DFT results

At the r2SCAN level, BaGeTeO₆ [P6̄c2] (at 300 K) shows an a-axis phonon thermal conductivity κph of 12 W/(m·K), a lattice thermal conductivity along [010] of 12 W/(m·K) and a lattice thermal conductivity along [001] of 5.8 W/(m·K).
According to HSE06, the LiGeTaO₅(112̄) surface [C2/c] (top layer O, then O and Li, from the bulk band edges) has a surface ionization potential of 8.75 eV.
At the r2SCAN level, BaIr₂GeP [I4mm] shows a density of states at the Fermi level with spin-orbit coupling of 0.36 per eV per atom.
At the r²SCAN+rVV10 with HSE06 band edges level, Pd(111) deposited on LaScO₃(100) shows a φBn of 3.11 eV.
According to r2SCAN, HfTiNi₆ [P6̄m2] has an E_form of -0.46 eV atom⁻¹.
At the r²SCAN+U+rVV10 level, K₂NaVBr₆ [Fm3̄m] shows an electron DOS effective mass of 5.9 m_e, a NC (300 K) of 3.6e+20 cm⁻³, an energy distance to the next-lowest conduction band with the same spin orientation of 1.15 eV, a hole eff. mass of 7.5 m_e, an effective hole mass for density of states calculations of 8.4 m_e and a valence band effective density of states Nv at 300 K of 6.1e+20 cm⁻³.
At the r²SCAN + SOC level, Sn₂TeBr₂ [R3̄m] shows a valence-band spin-splitting energy of 0.00 meV, a valence-band spin-splitting coefficient α of 0.00 eV Å, a CB spin splitting of 0.00 meV and a SOC-induced spin-splitting parameter α (conduction band) of 0.00 eV Å.
According to r²SCAN+U, Zn2FeTi2AsP6O24 [R3] has a calculated density of 3.49 g/cm³ and an energy relative to competing phases of 66 meV atom⁻¹.
According to r2SCAN, Mg2Pd5ZnB2 [P4/mbm] has an unscreened free-carrier plasma energy ħω_p of 4.30 eV, a lowest unscreened intraband plasma energy over electric-field directions of 3.69 eV, a position of the lowest plasmon resonance of 14.10 eV, a localised surface plasmon Q factor (−ε1/ε2) for 633 nm light of 0.85, a fraction of incident sunlight absorbed by an opaque specimen of 35 % and a daylight transmittance of a 10 nm film of 37 %.
At the r2SCAN level, Mg6Au5As [Immm] shows an average volume of magnesium atoms by Bader partitioning of 5.8 Å3, an average volume of gold atoms by Bader partitioning of 29.7 Å3 and an average volume of arsenic atoms by Bader partitioning of 29.9 Å3.
At the r²SCAN + SOC level, electrons in CaAl2C2 [P-3m1] (remark: The undoped crystal's own electrons and holes change the coefficient by 10 μV/K or more up to 10¹⁸ per cm³ at 900 K, and the second set's often at heavier doping and lower temperature too. Those values hang on the gap, and on giving electrons and holes the same relaxation time. r2SCAN usually makes a gap too narrow. HSE06 gives these bands a gap of 1.59 eV) shows a thermopower at 300 K for a doping level of 1e+18 cm⁻³ of -527 uV/K, a thermopower at 300 K for a doping level of 1e+19 cm⁻³ of -330 uV/K, a thermopower at 300 K for a doping level of 1e+20 cm⁻³ of -148 uV/K and a thermopower at 300 K for a doping level of 1e+21 cm⁻³ of -36 uV/K.
According to r²SCAN+rVV10, CaYAgSe₃ [P2₁/m] has a band gap pressure coefficient of -39.0 meV/GPa, a theoretical band-gap deformation potential dE_g/d ln V of 2.02 eV, a theoretical derivative of the smallest direct gap with respect to ln V of 1.66 eV and a K of 51.9 GPa.
According to HSE06 + SOC, free holes in AgSnSbS₄ [Imma] has a thermopower at 600 K for a doping level of 1e+18 cm⁻³ of -89 uV/K, a thermopower at 600 K for a doping level of 1e+19 cm⁻³ of 455 uV/K, a thermopower at 600 K for a doping level of 1e+20 cm⁻³ of 335 uV/K and a thermopower at 600 K for a doping level of 1e+21 cm⁻³ of 150 uV/K.
According to r2SCAN, Hf₃ZrO₈ [P1̄] (remark: without LO-TO splitting) has a highest Γ-point phonon frequency of 765 cm⁻¹.
According to HSE06, C₈H₁₂CuN₁₈O₆ [P1̄] has a max abs(m) in Cu atomic spheres of 0.75 μ_B.
According to r2SCAN, the (201) surface of Ta3GeSi5 [C2] (remark: on (201), next to Si and Ta) has a r2SCAN final-state (FS) energy of N₂ split into neighbouring adsorbates of -1.94 eV.